First-principles data

LaZnIn₂ (Cmcm, orthorhombic); r2SCAN; unscreened Drude plasma frequency ħω_p: 3.49 eV; lowest of the three principal unscreened plasma energies: 3.16 eV; lowest plasmon energy: 11.83 eV; −ε_1/ε_2 at 633 nm: 0.11; solar absorptivity of the opaque material: 38 %; VLT (10 nm film): 18 %